- LiCa₂Mg₂B₃N₆ [Fmmm, no. 69]: r2SCAN cell volume (56 atoms) 633.1 Å³
- CoTiF₆ [Fm-3m, no. 225]: r2SCAN (remark: not the ground state) cell volume 462.3 Å³, number of atoms in the cell 32
- rocksalt BN: PET-OMAD-S (machine-learned potential) cell volume (Z = 4) 42.24 Å³, volume per atom 5.280 Å³
- MoSeS [P-6m2, no. 187]: HSE06+D3 cell volume (6 atoms) 106.1 Å³
- ordered Ge₀.₁₂₅Si₀.₈₇₅ [P6₃mc, no. 186]: r2SCAN cell volume 326.2 Å³, number of atoms in the cell 16
- TiBiFe₂O₆ [R3, no. 146]: PET-OMat-S (machine-learned potential) cell volume (hexagonal axes, Z = 3) 364.5 Å³
- Hf₂ZrSb [I-4, no. 82]: r2SCAN cell volume 721.9 Å³, number of atoms in the cell 32
- SrIr₄In₈ [I4/mmm, no. 139]: r2SCAN cell volume 522.9 Å³, number of atoms in the cell 26, volume per atom 20.11 Å³